{"formula": "Ti2Te3", "sg": "R-3, no. 148", "xc": "r²SCAN+rVV10", "remark": "the magnetic order is undecided", "net magnetic moment [μB/formula unit]": 0.83}
{"formula": "La2PuTaN5", "sg": "Cmc21, no. 36", "xc": "r²SCAN", "M_tot [μB per formula unit]": 4.00}